According to DFT (r2SCAN), TaFe4Ni (space group F-43m) has a colour CIELAB (L*) of 82, a colour CIELAB (a*) of -1, a colour CIELAB (b*) of 6 and a colour CIELAB (C*) of 6.
At the DFT (r2SCAN) level, intermetallic Y2Cu3Ga5 (space group No. 115) shows a colour CIELAB (L*) of 77, a colour CIELAB (a*) of 0.00, a colour CIELAB (b*) of 4 and a colour CIELAB (C*) of 4.
At the DFT (r2SCAN) level, intermetallic RhAu5Zn6 (space group No. 71) shows a colour CIELAB (L*) of 83, a colour CIELAB (a*) of 6, a colour CIELAB (b*) of 5 and a colour CIELAB (C*) of 8.
According to DFT (r2SCAN), Pd9AuSb2 (palladium gold antimonide) (space group No. 123) has a colour CIELAB (L*) of 84, a colour CIELAB (a*) of -1, a colour CIELAB (b*) of 2 and a colour CIELAB (C*) of 3.